With MACE-MPA-0+D3(BJ) (machine-learned potential), we obtain for rhombohedral Cd3Mg2Se2Te3 (space group R3m, no. 160) a cell volume V (hexagonal axes) of 954.0 Å³ and a number of formula units Z of 3.

With GGA-PBEsol, we obtain for AlB3NAs3 (space group Pm) a cell volume V (Z = 1) of 110.8 Å³ and a volume per atom of 13.85 Å³.

With HSE, we obtain for tetragonal CaFeMnP2 (space group I-4m2, no. 119) a cell volume V of 145.6 Å³ and a number of formula units Z of 2.

With r²SCAN, we obtain for tetragonal SrHfO3 (space group I4/mcm, no. 140) a cell volume V of 271.7 Å³ and a number of atoms in the cell of 20.